DFT results

DFT (r2SCAN) gives ZnMoTeO<sub>6</sub> in P2<sub>1</sub>2<sub>1</sub>2, orthorhombic a single-axis r.m.s. amplitude of vibration of Te at 0 K of 3.3 pm and a single-axis r.m.s. amplitude of vibration of Te at 300 K of 7.6 pm.
DFT (r2SCAN) gives γ-MnP<sub>4</sub> a single-axis r.m.s. amplitude of vibration of P at 0 K of 4.2 pm, a single-axis r.m.s. amplitude of vibration of P at 300 K of 5.9 pm, a single-axis r.m.s. amplitude of vibration of Mn at 0 K of 3.4 pm and a single-axis r.m.s. amplitude of vibration of Mn at 300 K of 4.9 pm.
DFT (r2SCAN) predicts that CdZnTe2 in P-4m2 has a single-axis r.m.s. amplitude of vibration of Zn at 0 K of 5.1 pm, a single-axis r.m.s. amplitude of vibration of Zn at 300 K of 13.4 pm, a single-axis r.m.s. amplitude of vibration of Cd at 0 K of 4.7 pm, a single-axis r.m.s. amplitude of vibration of Cd at 300 K of 14.1 pm, a single-axis r.m.s. amplitude of vibration of Te at 0 K of 4.1 pm and a single-axis r.m.s. amplitude of vibration of Te at 300 K of 11.8 pm.